Simulation summary

Task: estimate the r2SCAN meta-GGA result for LiPF6 (space group R-3).
Answer: electronic permittivity 1.92